Calculated properties

DFT-LDA gives Ca₂YS₃ [P-3m1] a volume of the unit cell of 124.6 Å³, a number of atoms in the cell of 6 and a volume per atom of 20.76 Å³. r2SCAN meta-GGA predicts that Ba₂PdO₄ [I4/mmm] has a unit cell volume of 218.0 Å³, a number of formula units Z of 2 and a volume per atom of 15.57 Å³. r2SCAN meta-GGA gives LiMgAlP2 [P21/c] a volume of the unit cell (Z = 4) of 376.6 Å³. DFT (PBE) gives TiCoPtAl [Pmmm] a unit cell volume of 56.26 Å³ and a number of formula units Z of 1. DFT (PBEsol) gives V₂Co [I4/mcm] a unit cell volume (Z = 4) of 146.4 Å³. MACE-MPA-0+D3(BJ) (machine-learned potential) gives Sn₂S₃Se [P3m1] a volume of the unit cell of 139.7 Å³ and a number of formula units Z of 1. rVV10 gives MnFeSSe [Pmm2] (remark: doubtful) a cell volume V (4 atoms) of 71.47 Å³. DFT-LDA gives Mo6PbS8 [R-3] a volume of the unit cell (hexagonal axes, Z = 3) of 804.3 Å³. r2SCAN meta-GGA predicts that Hg₂SeTe [I-42d] (remark: doubtful: two programs disagree under PBEsol) has a cell volume V of 518.6 Å³, a number of formula units Z of 4 and a volume per atom of 32.41 Å³. r²SCANh gives CaMg₈Cd₃S₁₂ [P1] a cell volume V (Z = 1) of 572.6 Å³ and a volume per atom of 23.86 Å³. DFT (PBEsol) predicts that CdIn₂SiO₆ [P-6m2] has a volume of the conventional unit cell of 127.2 Å³ and a number of atoms in the cell of 10. DFT (PBE) gives YCrFe11 [Imm2] a cell volume of 331.8 Å³, a number of atoms in the cell of 26 and a volume per atom of 12.76 Å³.